{"formula": "Ca4MgZnO6", "sg": "C2/m", "xc": "BEEF-vdW", "mixing enthalpy with respect to P-3m1 Ca₂ZnO₃ and P-3m1 Ca₂MgO₃ [meV/atom]": -0.555}